| crystal | symmetry | measured | method | remark | result |
|---|---|---|---|---|---|
| monoclinic NaC2O3N2H3 | P2_1/m, monoclinic | - | r²SCAN | - | energy above hull (E_hull) 579 meV/atom; cohesion energy 4.16 eV atom⁻¹; calculated density 1.91 g/cm3 |
| Ga2Al4O8(O2) | Pnnm | - | r²SCAN | - | energy above hull (E_hull) 111 meV/atom; cohesion energy 5.64 eV atom⁻¹; calculated density 3.52 g/cm3 |
| cotunnite-type tin dichloride | - | cohesive energy 870.6 kJ/mol, or 3.008 eV per atom (atomisation enthalpy at 298 K), density 3.95 g/cm³ (given as specific gravity), formation enthalpy -325.1 kJ/mol, or -1.123 eV/atom (298 K) | r²SCAN+rVV10 | - | energy above hull (E_hull) 0.0 meV/atom; cohesion energy 3.25 eV atom⁻¹; calculated density 4.01 g/cm3; formation energy with SOC -1.207 eV atom⁻¹ |
| LaCuMgFeO6 | Pc | - | r²SCAN+U | - | energy above hull (E_hull) 141 meV/atom; calculated density 5.66 g/cm3 |
| trigonal Mo2 Se6 W1 | P3m1, trigonal | - | r²SCAN+rVV10 | - | energy above hull (E_hull) 9 meV/atom; cohesion energy 4.77 eV atom⁻¹; calculated density 7.37 g/cm3; formation energy with SOC -0.689 eV atom⁻¹ |
| rhombohedral Ag2 Br7 Rb1 Zn2 | R32, rhombohedral | - | r²SCAN+rVV10 | - | energy above hull (E_hull) 144 meV/atom; cohesion energy 2.60 eV atom⁻¹; calculated density 3.29 g/cm3 |
| α-lutetium disilicate | - | Lu2Si2O7 (type C (monoclinic), C2/m): density 6.1 g/cm³ (powder, X-ray density) | r²SCAN | - | energy above hull (E_hull) 31 meV/atom; cohesion energy 6.90 eV atom⁻¹; calculated density 6.78 g/cm3 |
| monoclinic As1 Ge2 Li1 O6 | C2/c, monoclinic | - | r²SCAN | - | energy above hull (E_hull) 49 meV/atom; cohesion energy 4.66 eV atom⁻¹; calculated density 4.61 g/cm3 |
| Li3SmHo2S6 | C2/m | - | r²SCAN | 4f levels left out | energy above hull (E_hull) 2 meV/atom; calculated density 4.66 g/cm3 |
| tetragonal Br10 O1 Re2 Tl3 | I4/mmm, tetragonal | - | r²SCAN+rVV10 | - | energy above hull (E_hull) 49 meV/atom; cohesion energy 3.28 eV atom⁻¹; calculated density 6.27 g/cm3; formation energy with SOC -0.697 eV atom⁻¹ |
| Na2Se2 | P-62m | Na2Se2 (Li2O2 type, P63/mmc): density 3.35 g/cm³ | r²SCAN+rVV10 | - | energy above hull (E_hull) 20 meV/atom; cohesion energy 2.88 eV atom⁻¹; calculated density 3.34 g/cm3 |
| tetragonal Co1 Cr1 Mn1 O4 | P4_122, tetragonal | - | r²SCAN+U | - | energy above hull (E_hull) 18 meV/atom; calculated density 5.16 g/cm3 |
| cubic K2 O3 Sn2 | I2_13, cubic | K2 O3 Sn2 (rhombohedral, R-3m): density 3.98 g/cm³ | r²SCAN | - | energy above hull (E_hull) 0.0 meV/atom; cohesion energy 3.98 eV atom⁻¹; calculated density 4.13 g/cm3; formation energy with SOC -1.585 eV atom⁻¹ |
| Ca2CuO2I | R-3m | - | r²SCAN | - | energy above hull (E_hull) 65 meV/atom; cohesion energy 4.65 eV atom⁻¹; calculated density 4.07 g/cm3; formation energy with SOC -2.147 eV atom⁻¹ |
| Li4GaSbO6 | C2 | - | r²SCAN | - | energy above hull (E_hull) 0.0 meV/atom; cohesion energy 4.49 eV atom⁻¹; calculated density 4.77 g/cm3; formation energy with SOC -2.090 eV atom⁻¹ |
| rhombohedral Cl6 Cs4 Ge1 | R-3c, rhombohedral | - | r²SCAN+rVV10 | - | energy above hull (E_hull) 25 meV/atom; cohesion energy 3.35 eV atom⁻¹; calculated density 3.49 g/cm3 |